formula & space group & theory & reflection dip wavelength λ$_{dip}$ [nm] & reflectance at the dip minimum [%] \\
\hline
rhombohedral BaCaPdAg intermetallic & R3m, no. 160 & r²SCAN & 510 & 43 \\
orthorhombic Ca$_{2}$Pd$_{2}$As (calcium palladium arsenide) & Immm, no. 71 & r²SCAN & 400 & 37 \\
monoclinic Ta$_{2}$RhTe$_{6}$ (tantalum rhodium telluride) & C2/m, no. 12 & r2SCAN+rVV10 & 500 & 36 \\
cubic Zr$_{3}$Ga intermetallic & Pm$\bar{3}$m, no. 221 & r²SCAN & 610 & 54 \\
CsCl-type PuRu & Pm-3m & r²SCAN & 490 & 52 \\
trigonal MgPd$_{2}$ZnAl$_{2}$ intermetallic & P$\bar{3}$m1, no. 164 & r²SCAN & 600 & 59 \\
trigonal Ir$_{2}$Al$_{2}$Si (iridium aluminum silicide) & P$\bar{3}$m1, no. 164 & r²SCAN & 540 & 25 \\
Zr3Ru2Cu & P4/mmm & r²SCAN & 410 & 42 \\
HfZnAl & P-6m2 & r²SCAN & 460 & 45 \\
tetragonal Sc$_{4}$Ru$_{3}$Si (scandium ruthenium silicide) & P4/mmm, no. 123 & r²SCAN & 460 & 44 \\
LaAuSn2 & Immm & r²SCAN & 520 & 52 \\
cubic Cu$_{3}$AlTe$_{4}$ (copper aluminum telluride) & P$\bar{4}$3m, no. 215 & r²SCAN & 640 & 4 \\
CaNi2Al4 & Pnma & r²SCAN & 480 & 45 \\
ZrTi2In4 & I4/mmm & r²SCAN & 440 & 39 \\
tetragonal RbAu$_{3}$Tl$_{4}$ intermetallic & P4/mmm, no. 123 & r²SCAN & 540 & 48 \\
monoclinic Ca$_{2}$YZrAs$_{4}$ (calcium yttrium zirconium arsenide) & P2/m, no. 10 & r²SCAN & 400 & 23 \\
orthorhombic Ag$_{5}$Au intermetallic & Cmmm, no. 65 & r²SCAN & 400 & 22 \\
alpha-TiAu & - & r²SCAN & 450 & 48 \\
orthorhombic CaIn$_{2}$Bi$_{2}$ intermetallic & Cmcm, no. 63 & r2SCAN+rVV10 & 420 & 66 \\
hexagonal Ti$_{4}$ZnC$_{2}$S & P$\bar{6}$m2, no. 187 & r²SCAN & 480 & 41 \\
monoclinic Y$_{3}$Pt$_{2}$Ga$_{4}$ intermetallic & C2/m, no. 12 & r²SCAN & 390 & 41 \\
orthorhombic Lu$_{5}$Re$_{2}$C$_{7}$ (lutetium rhenium carbide) & Cmmm, no. 65 & r²SCAN & 540 & 40 \\
Zr2Ti5NbCo2 & P4/mbm & r²SCAN & 450 & 55 \\
tetragonal IrPd$_{3}$Al$_{4}$ intermetallic & P4/mmm, no. 123 & r²SCAN & 480 & 28 \\
orthorhombic SrMg$_{2}$Pd intermetallic & Cmcm, no. 63 & r²SCAN & 440 & 48 \\
cubic Ta$_{4}$Ru$_{2}$N (tantalum ruthenium nitride) & Fd$\bar{3}$m, no. 227 & r²SCAN & 420 & 47 \\
Ti2VNi & P4/mmm & r²SCAN & 460 & 43 \\
rhombohedral PdRh$_{3}$Te$_{6}$ (palladium rhodium telluride) & R3, no. 146 & r²SCAN & 650 & 50 \\
rhombohedral Hf$_{2}$CP & R$\bar{3}$m, no. 166 & r²SCAN & 480 & 37 \\
rhombohedral Sc$_{2}$MgAu$_{4}$Zn intermetallic & R$\bar{3}$m, no. 166 & r²SCAN & 440 & 38 \\
orthorhombic Y$_{2}$Al$_{3}$Ge (yttrium aluminum germanide) & Pmm2, no. 25 & r²SCAN & 440 & 48 \\
Lu5In3 & P63/mcm & r²SCAN & 670 & 55 \\